Simulation summary

With DFT-r2SCAN, we obtain for Tl2PdF4 (space group P4/mmm) a volume of 20.6 Å3/atom.
With r²SCAN+rVV10, we obtain for B2 Si1 Ta2 (space group Cmmm) (nonmagnetic calculation) a volume of 11.4 Å3/atom.